## BiSbSeTe2, sheet, +4.5% uniaxial strain in its plane, at right angles to a shortest lattice vector
PBEsol results
electron effective mass: 0.09 m₀

## MgGe₃O₄ (P2₁/m)
PBEsol results
electron effective mass: 0.44 m₀

## Sn₂Mg₄SiGeN₈ (P1)
PBEsol results
electron effective mass: 0.23 m₀

## PdSBr₂ (P-1)
r2SCAN results
electron effective mass: 1.12 m₀

## CsI (Fm-3m)
LDA results
electron effective mass: 0.31 m₀
observed: CsI (CsCl type, Pm-3m): electron mass 0.42 m_e (band mass, not polaron mass)

## ringwoodite (Mg₂SiO₄), +2.4% uniaxial strain along [001], other dimensions held
PBEsol results
electron effective mass: 0.38 m₀

## Pb₄S₂SeTe (P2/m)
optB88-vdW results
remark: doubtful
electron effective mass: 0.15 m₀

## stishovite (SiO₂)
SCAN results
electron effective mass: 0.44 m₀
observed: SiO2 (amorphous): electron mass 0.5 m_e (film, tunnelling effective mass, thermally grown thin oxide, Fowler-Nordheim tunnelling)

## zinc-blende AlP (F-43m), at 1 GPa
PBE results
electron effective mass: 0.32 m₀

## MoLaCsO₅ (P4/nmm)
PBEsol results
remark: doubtful
electron effective mass: 8.46 m₀

## Pb3Zr2O7 (I4/mmm)
PBEsol results
electron effective mass: 0.40 m₀

## Al₂PAs (P-4m2), +2% biaxial strain in the (001) plane, other dimensions held
WC results
electron effective mass: 0.29 m₀

## InZnAgSe₃ (Cm)
r2SCAN+rVV10 results
electron effective mass: 0.09 m₀

## ScGaAl2N4 (I-4)
r2SCAN results
electron effective mass: 0.81 m₀

## Al₃NP₂ (P3m1)
r2SCAN results
electron effective mass: 0.21 m₀

## wurtzite ZnO (P6₃mc), -0.8% biaxial strain in the (0001) plane
PBEsol results
electron effective mass: 0.13 m₀
observed: unstrained ZnO (P63mc): electron mass 0.28 m_e (density-of-states)

## Mo₂W₂Se₇Te (P3m1), +1% biaxial strain in the (0001) plane
GFN1-xTB (tight binding) results
electron effective mass: 0.93 m₀

## CoCrCl₃Br₃ (R3)
rev-vdW-DF2 results
electron effective mass: 3.50 m₀

## NaMgCd3P3 (Cm)
r2SCAN results
electron effective mass: 0.10 m₀

## zincblende GaP (F-43m), -2.4% biaxial strain in the (001) plane
PBEsol results
electron effective mass: 0.31 m₀
observed: GaP (F-43m): electron mass 0.25 m_e (n-type, cyclotron mass, B along [100], pulsed-field cyclotron resonance)

## AlGaN₂ (R-3m)
PBE results
electron effective mass: 0.32 m₀

## Mg₂BaSb₂ (P-3m1), at 4.5 GPa
LDA (VWN) results
electron effective mass: 0.31 m₀

## MgCdTe₂ (R3m)
PBE+D3 results
electron effective mass: 0.11 m₀

## GaB₂N₂P (I-4m2)
r2SCAN results
remark: doubtful
electron effective mass: 0.47 m₀